Computed values

Crystal  Space group  Functional  Highest pure quadrupole resonance frequency of bismuth-209 [MHz]
CaBiO3  P21/c  r2SCAN+rVV10  13.4